DFT results

VCrN2 [P4/mmm]; GGA-PBEsol (remark: doubtful); magnetic moment 1.60 μB/formula unit
Al₂Pt₂La [P4/nmm]; r²SCAN; net magnetic moment 0.00 μB/formula unit
CoK₂F₆ [Fm3̄m]; rSCAN; total spin moment 5.00 μB per formula unit
arsenic telluride (As₂Te₃) [Cm]; r2SCAN+rVV10; net moment per formula unit 0.00 μB
GdMgPb [I4/mmm]; r²SCAN; magnetic moment 0.00 μB/formula unit
CaIr2Ge2 [I4/mmm]; GGA-PBE; total spin moment per formula unit 0.00 μB
Bi₃ThLa₂ [Immm]; r2SCAN+rVV10; total magnetic moment per formula unit 0.00 μB
In₂Co₄Y₂La [C2/m]; GGA-PBEsol (remark: another spin order may be lower); magnetic moment per formula unit 0.83 μB
BaRhAsO6 [P312]; DFT-LDA (remark: other calculations of this phase find no net moment); magnetic moment 1.99 μB/formula unit
ZnTi₄C₃ [P6₃/mmc]; r²SCAN; total magnetic moment per formula unit 0.00 μB
LuInO3 [R-3]; r2SCAN+rVV10; net magnetic moment per f.u. 0.00 Bohr magnetons
Ba₅Zn₂B₄O₁₂F₂ [C2/c]; HSE; total spin moment per formula unit 0.00 μB